Simulation summary

HfMo2 in P63/mmc, no. 194 / DFT (r2SCAN) / plasma frequency: 4.02 eV / rms Fermi velocity: 4.54 ×10⁵ m/s / resistivity times mean free path: 15.0 ×10⁻¹⁶ Ω m² / lowest plasma frequency: 3.57 eV / highest plasma frequency: 4.23 eV / resistivity times mean free path along best axis: 14.1 ×10⁻¹⁶ Ω m²